crystal	symmetry	experiment	method	remark	E_f [eV/atom]
SnGe₃Te₄	No. 47	-	MS2	doubtful: it includes the strain energy of another functional's geometry	-0.08
Cu2ZrSe3	P21/m	-	r2SCAN+rVV10	-	-0.83
YbNi₂Ge₂ (ytterbium nickel germanide)	No. 139	-	r2SCAN	-	-0.63
Fr5RbH6	C2/m	-	r2SCAN+rVV10	-	-0.23
Mo	No. 229	-	r2SCAN	-	0.00
AgCoS2	R-3m	-	r2SCAN+rVV10	-	-0.41
RhCuGe₂ (rhodium copper germanide)	No. 26	-	r2SCAN	-	-0.23
ScZrPt2	Amm2	-	r2SCAN	-	-1.24
Ca3Pt8As	R3m	-	r2SCAN	-	-0.81
Al₃Hg₃S₃IBr₂	No. 157	-	PET-OMat-S+D3(BJ) (machine-learned potential)	-	-0.83
K2Si4O9	P63/m	K2Si4O9 (triclinic, P-1): formation enthalpy = -4315.8 kJ/mol (298 K)	r2SCAN+D4	-	-2.90
Zn32O16TeSe15	I-4	-	r2SCANh	-	-1.16
Ti₅B₆ (titanium boride)	No. 65	-	r2SCAN	-	-0.95
Hf₂Te (hafnium telluride)	No. 12	-	vdW-DF-cx	-	-0.53
Lu₂Cu₂O₅ (lutetium copper oxide)	No. 33	-	HSE06	-	-2.35
ZrTa7Co2Ni2	Cmm2	-	MACE-MPA-0 (machine-learned potential)	-	-0.23
Sr₂AcBiO₆ (strontium actinium bismuth oxide)	No. 14	-	r2SCAN	-	-2.56
C₃H₄KN₉O₃	No. 2	-	r2SCAN+rVV10	-	-0.15
Y-Au-Ag-Al compound YAuAgAl	No. 216	-	r2SCAN	-	-0.57
Li-Rh-Pd-Cd compound Li₄RhPdCd₂	No. 115	-	r2SCAN	-	-0.30
Sc-Ti-Co compound ScTi₃Co₄	No. 123	-	r2SCAN	-	-0.38
KCsGeBr₄	No. 107	-	r2SCAN+rVV10	-	-1.40
spinel MnCr2S4	Fd-3m	-	HSEsol	-	-1.16
Co-Ni-Pd compound CoNiPd₄	No. 12	-	r2SCAN	-	0.01
AlZn₂O₂N	No. 36	-	r2SCANh	-	-1.72
Ir-Al-In-Sn compound Ir₄Al₂InSn₃	No. 6	-	r2SCAN	-	-0.41
Ca2Si5N8	Cc	-	r2SCAN	-	-1.41
BaSrSi₄ (barium strontium silicide)	No. 62	-	r2SCAN	-	-0.39
Au-Zn-Sn compound Au₄ZnSn	No. 10	-	r2SCAN	-	-0.07
RhF2	P21/c	-	r2SCAN	-	-1.39
Pb₇Ge₉ (lead germanide)	No. 156	-	PET-OMAD-S (machine-learned potential)	-	0.26
KCu2TcCl8	P-1	-	r2SCAN+U+rVV10	-	-1.08